compound & symmetry & case & theory & electronic heat capacity coefficient γ [mJ/(mol K²)] \\
\hline
TiRuCoP2 & I-4m2 & on the lattice of ScRuCoP2 & PBEsol+DMFT & 8.835 \\